Simulation summary

compound; space group; theory; remark; result
triclinic Tl₂ZnSnCl₆; P1; r²SCAN+rVV10 shifted to the HSE06 gap; -; "photon energy hν at the 1 per micron onset of direct absorption 3.82 eV; calculated energy difference ΔE (absorption onset minus band gap) 0.02 eV; photon energy hν at the 10 per micron onset of direct absorption 4.21 eV; direct contribution to the absorption coefficient at 589 nm 0.00 per μm; η_max of an ideal 0.5 μm thick solar cell (direct transitions only) 0.2 %"
tetragonal FrLiMgS₂; I4̄m2; r²SCAN+rVV10 shifted to the HSE06 gap; -; "photon energy hν at the 1 per micron onset of direct absorption 4.29 eV; calculated energy difference ΔE (absorption onset minus band gap) 0.06 eV; photon energy hν at the 10 per micron onset of direct absorption 5.32 eV; direct contribution to the absorption coefficient at 589 nm 0.00 per μm; η_max of an ideal 0.5 μm thick solar cell (direct transitions only) 0.0 %"
tetragonal KLiMnI₄; I4̄; r²SCAN+U+rVV10 shifted to the HSE06 gap; -; "photon energy hν at the 1 per micron onset of direct absorption 4.12 eV; calculated energy difference ΔE (absorption onset minus band gap) 0.08 eV; photon energy hν at the 10 per micron onset of direct absorption 4.78 eV; direct contribution to the absorption coefficient at 589 nm 0.00 per μm; η_max of an ideal 0.5 μm thick solar cell (direct transitions only) 0.0 %"
orthorhombic CaTiN₂; Pna2₁; r²SCAN shifted to the HSE06 gap; -; "photon energy hν at the 1 per micron onset of direct absorption 3.51 eV; calculated energy difference ΔE (absorption onset minus band gap) 0.40 eV; photon energy hν at the 10 per micron onset of direct absorption 3.83 eV; direct contribution to the absorption coefficient at 589 nm 0.00 per μm; η_max of an ideal 0.5 μm thick solar cell (direct transitions only) 1.7 %"
tetragonal KTlMgF₄; I4mm; r²SCAN shifted to the HSE06 gap; -; "photon energy hν at the 1 per micron onset of direct absorption 5.13 eV; calculated energy difference ΔE (absorption onset minus band gap) 0.00 eV; photon energy hν at the 10 per micron onset of direct absorption 5.14 eV; direct contribution to the absorption coefficient at 589 nm 0.00 per μm; η_max of an ideal 0.5 μm thick solar cell (direct transitions only) 0.0 %"
orthorhombic WO(P₂O₇); Pnma; r²SCAN shifted to the HSE06 gap; -; "photon energy hν at the 1 per micron onset of direct absorption 3.55 eV; calculated energy difference ΔE (absorption onset minus band gap) 0.01 eV; direct contribution to the absorption coefficient at 589 nm 0.00 per μm; η_max of an ideal 0.5 μm thick solar cell (direct transitions only) 1.0 %"
tetragonal SbBO₄; I4₁/amd; r²SCAN shifted to the HSE06 gap; -; "photon energy hν at the 1 per micron onset of direct absorption 4.48 eV; calculated energy difference ΔE (absorption onset minus band gap) 0.96 eV; photon energy hν at the 10 per micron onset of direct absorption 5.17 eV; direct contribution to the absorption coefficient at 589 nm 0.00 per μm; η_max of an ideal 0.5 μm thick solar cell (direct transitions only) 0.0 %"
Mn3Ta2O8; I41/a; r²SCAN+U shifted to the HSE06 gap; -; "photon energy hν at the 1 per micron onset of direct absorption 3.88 eV; calculated energy difference ΔE (absorption onset minus band gap) 0.03 eV; photon energy hν at the 10 per micron onset of direct absorption 4.32 eV; direct contribution to the absorption coefficient at 589 nm 0.00 per μm; η_max of an ideal 0.5 μm thick solar cell (direct transitions only) 0.1 %"
trigonal RbEr(SO₄)₂; P3̄; r²SCAN shifted to the HSE06 gap; 4f levels left out; "photon energy hν at the 1 per micron onset of direct absorption 8.06 eV; calculated energy difference ΔE (absorption onset minus band gap) 0.39 eV; photon energy hν at the 10 per micron onset of direct absorption 8.14 eV; direct contribution to the absorption coefficient at 589 nm 0.00 per μm; η_max of an ideal 0.5 μm thick solar cell (direct transitions only) 0.0 %"
monoclinic Li₃Mg(CO₃)(PO₄); P2₁; r²SCAN shifted to the HSE06 gap; -; "photon energy hν at the 1 per micron onset of direct absorption 7.66 eV; calculated energy difference ΔE (absorption onset minus band gap) 0.17 eV; photon energy hν at the 10 per micron onset of direct absorption 8.08 eV; direct contribution to the absorption coefficient at 589 nm 0.00 per μm; η_max of an ideal 0.5 μm thick solar cell (direct transitions only) 0.0 %"
rhombohedral KGdSeS; R3m; r²SCAN+rVV10 shifted to the HSE06 gap; -; "photon energy hν at the 1 per micron onset of direct absorption 3.47 eV; calculated energy difference ΔE (absorption onset minus band gap) 0.56 eV; photon energy hν at the 10 per micron onset of direct absorption 3.59 eV; direct contribution to the absorption coefficient at 589 nm 0.00 per μm; η_max of an ideal 0.5 μm thick solar cell (direct transitions only) 1.2 %"
CsK2TaO4; I-42m; r²SCAN shifted to the HSE06 gap; -; "photon energy hν at the 1 per micron onset of direct absorption 6.07 eV; calculated energy difference ΔE (absorption onset minus band gap) 0.73 eV; photon energy hν at the 10 per micron onset of direct absorption 7.03 eV; direct contribution to the absorption coefficient at 589 nm 0.00 per μm; η_max of an ideal 0.5 μm thick solar cell (direct transitions only) 0.0 %"